Calculated properties

At the r²SCAN level, SrAl5 in F-43m (remark: doubtful) shows a density of electronic states g(E) within roughly 0.2 eV on either side of the Fermi level of 0.527 states/eV per atom. At the HSE level, La2Ni2GeSi in P-6m2 shows a density of electronic states g(E) within roughly 0.2 eV on either side of the Fermi level of 0.616 states/eV per atom.